Computed values

compound	space group	functional	result
AlSiSe	R-3m	DFT (r2SCAN)	volume of the conventional unit cell (hexagonal axes) 433.3 Å³; number of formula units Z 6; volume per atom 24.07 Å³
alpha-germanium(IV) nitride	-	DFT (r2SCAN)	volume of the conventional unit cell 347.2 Å³; number of atoms in the cell 28
delafossite copper indium oxide	-	DFT-PBE	volume of the conventional unit cell (hexagonal axes, Z = 3) 170.8 Å³; volume per atom 14.23 Å³
CuPSe3	P-31m	DFT (r2SCAN)	volume of the conventional unit cell 214.3 Å³; number of formula units Z 2